crystal & space group & functional & result \\
\hline
Sm$_{2}$O$_{2}$Se & P$\bar{3}$m1, trigonal & r2SCAN & field gradient Vzz (O) -1.70 ×10²¹ V/m²; field gradient's asymmetry (O) 0.00; quadrupole coupling size (O) 1.05 MHz; highest NQR line (O) 0.315 MHz; field gradient Vzz (Se) 5.23 ×10²¹ V/m²; field gradient's asymmetry (Se) 0.00 \\
YTiP & P4/nmm, tetragonal & r2SCAN & field gradient Vzz (P) 1.19 ×10²¹ V/m²; field gradient's asymmetry (P) 0.00 \\
AgZnAl4 & C2/m & r2SCAN & field gradient Vzz (Ag) 0.94 ×10²¹ V/m²; field gradient's asymmetry (Ag) 0.28; field gradient Vzz (Zn) 1.23 ×10²¹ V/m²; field gradient's asymmetry (Zn) 0.94; quadrupole coupling size (Zn) 3.64 MHz; highest NQR line (Zn) 0.972 MHz \\
YMgPt$_{2}$Ge$_{2}$ & P$\bar{3}$m1, trigonal & r2SCAN & field gradient Vzz (Ge) 12.9 ×10²¹ V/m²; field gradient's asymmetry (Ge) 0.00; quadrupole coupling size (Ge) 61.0 MHz; highest NQR line (Ge) 10.2 MHz \\